First-principles data

- (201̄) SrSn(PO₄)₂ surface (#15), outermost layer a half-occupied layer of Sr, subsurface O, from the bulk band edges: HSE06 hybrid DFT E_vac − E_CBM 2.31 eV
- AuO₂ (gold dioxide) (#58): r2SCAN meta-GGA V/N 14.1 Å³/atom
- CaNbO3 (Pnma), (001) surface: DFT (PBEsol) work function Φ 3.08 eV
- Ta2PdSi2 (P4/mbm): revTPSS (remark: doubtful: it includes the strain energy of another functional's geometry) ΔEf -0.58 eV/atom
- MoP (molybdenum monophosphide) (#109): r2SCAN meta-GGA maximum phonon energy 54 meV
- LaCu₂Zn₂ (#139), +3% biaxial strain in (110), no Poisson relaxation: r2SCAN meta-GGA min. optical phonon freq. at Γ (imag. as negative) 83.59 cm^-1
- LaMoPO (#129): r2SCAN meta-GGA unsigned quadrupole coupling constant (QCC) of Mo 0.547 MHz, highest nuclear quadrupole resonance frequency of molybdenum 0.164 MHz, EFG Vzz (P) -2.95 ×10²¹ V/m², (Vxx − Vyy)/Vzz at the P site 0.00, EFG Vzz (O) 1.22 ×10²¹ V/m², (Vxx − Vyy)/Vzz at the O site 0.00
- ScPSe₃S (#2), scandium self-interstitial (Scᵢ): r2SCAN+rVV10 with HSE06 band edges unpaired electron number in the q = +3 state 0.00, unpaired electron number in the q = +2 state 1, unpaired electron number in the q = +1 state 0.00